r2SCAN meta-GGA predicts that La2WN4 (Fddd) has a lattice vibrational entropy at 50 K of 17.5 J/(mol K), a lattice vibrational entropy at 100 K of 53.2 J/(mol K), a lattice vibrational entropy at 200 K of 117.6 J/(mol K), a lattice vibrational entropy at 298 K of 167.3 J/(mol K), a lattice vibrational entropy at 600 K of 272.3 J/(mol K) and a lattice vibrational entropy at 1000 K of 357.7 J/(mol K).

r2SCAN meta-GGA gives Ga2AlN3 (Imm2) a lattice vibrational entropy at 50 K of 2.4 J/(mol K), a lattice vibrational entropy at 100 K of 15.0 J/(mol K), a lattice vibrational entropy at 200 K of 49.2 J/(mol K), a lattice vibrational entropy at 298 K of 83.4 J/(mol K), a lattice vibrational entropy at 600 K of 166.2 J/(mol K) and a lattice vibrational entropy at 1000 K of 237.6 J/(mol K).